First-principles data

| formula | symmetry | system | method | remark | result |
|---|---|---|---|---|---|
| Pnma GeS(001) on Pbcn BiVO4(010) | - | - | r2SCAN+rVV10 | - | interfacial work of separation 0.297 J/m^2; shortest interatomic distance across the interface 2.77 angstrom; interfacial dipole -0.385 eV |
| cubic zinc tantalum nitride (ZnTa₂N₄) | Fd3̄m, #227 | - | DFT (PBEsol) | doubtful: the gap is so narrow that the bands may be inverted | directionally averaged hole effective mass (harmonic mean) 0.206 mₑ |
| amorphous Fe49Co31B20 | - | - | DFT (r2SCAN) | a learned potential made the glass | mass density 7.71 g cm⁻³ |
| Ta4InC3 | P63/mmc | - | DFT (r2SCAN) | - | real part of the dielectric function at 633 nm 13; ε_2 at 633 nm 30 |
| orthorhombic YFe₂Al₁₀ intermetallic | Cmcm, #63 | isolated P impurity | DFT (r2SCAN) | it replaces Al; with a chemical potential of -0.11 eV for the replaced atom | enthalpy of solution from the pure element -0.12 eV |
| orthorhombic ordered HgSe₀.₁₂₅Te₀.₈₇₅ | Pmm2, #25 | - | DFT (r2SCAN) | - | E_f -0.2 eV atom⁻¹ |
| SrMgNiH4 | P213 | electrons | HSE06 + SOC | - | Seebeck coefficient at 600 K and a carrier concentration of 1e+18 cm⁻³ -766 uV/K; Seebeck coefficient at 600 K and a carrier concentration of 1e+19 cm⁻³ -568 uV/K; Seebeck coefficient at 600 K and a carrier concentration of 1e+20 cm⁻³ -370 uV/K; Seebeck coefficient at 600 K and a carrier concentration of 1e+21 cm⁻³ -174 uV/K |
| tetragonal nickel tin telluride (Ni₁₂Sn₃Te) | P4/mmm, #123 | - | DFT (r2SCAN) | - | optical reflectivity R at 450 nm 47 %; optical reflectivity R at 550 nm 60 %; optical reflectivity R at 633 nm 68 %; optical reflectivity R at 650 nm 68 % |
| TlSbP2Se6 | P21 | Se vacancy, site 2a at 0.09 0.7 0.23 | DD-RSH-CAM | further charges may be stable | trap level E_t − E_v (0/2+) 0.34 eV; trap depth E_c − E_t (0/2+) 1.83 eV |
| Rh2Sn | Pnma | - | hybrid DFT (HSE06) | - | computed energy gap 0.0 eV |
| HfRu(100) (Pm3̄m) on a Cu₃Sn(001) (Pmmn) substrate | - | - | r2SCAN+rVV10 | - | interfacial work of separation 3.52 J/m^2; shortest interatomic distance across the interface 2.54 angstrom; V_CPD -0.68 eV |
| trigonal NiPtSn₂ intermetallic | P3̄m1, #164 | - | DFT (r2SCAN) | - | optical absorption per unit volume of a small spherical particle in water between 400 and 700 nm 16 μm²/μm³; optical absorption per unit volume of a small spherical particle in water between 700 and 1350 nm 6.0 μm²/μm³ |